Formula  Space group  Case  Functional  Remark  Result
TiRh3 on GaN(0001)  -  -  r2SCAN meta-GGA  -  interface energy 0.89 J/m²
O  P42/mnm  at 3 GPa  r²SCAN+D3(BJ)  doubtful: two programs disagree under rVV10  volume 13.6 Å³/atom
hemimorphite (Zn$_{4}$Si$_{2}$O$_{7}$(OH)$_{2}$·H$_{2}$O)  -  -  HSE06 hybrid DFT  -  computed least direct gap 5.47 eV
TlIn3Bi4  P-43m  no spin  r²SCAN+rVV10  -  volume 32.7 Å³/atom
Ca5Sb3F  I4/mcm  -  r²SCAN+rVV10  -  computed least direct gap with spin-orbit coupling 0.83 eV
alpha-MgSO$_{4}$  -  O vacancy, at (x, y, z) = (0.23, 0.46, 0.25), Wyckoff 8g  r²SCAN with HSE06 band edges  further charges may be stable  transition level above valence band (+2/+1) 0.62 eV; transition level below conduction band (+2/+1) 7.17 eV; transition level above valence band (+1/0) 1.87 eV; transition level below conduction band (+1/0) 5.92 eV
MgAu2  Cmcm  -  r2SCAN meta-GGA  -  reflectance (450 nm) 63 %; reflectance (550 nm) 83 %; reflectance (633 nm) 86 %; reflectance (650 nm) 86 %
olivine LiFeAsO4  Pnma  -  r²SCAN+U shifted to the HSE06 gap  -  refractive index at long wavelengths 1.82; electronic permittivity 3.30; refractive index at 589 nm 1.85; birefringence at long wavelengths 0.054; birefringence at 589 nm 0.054; Abbe number 36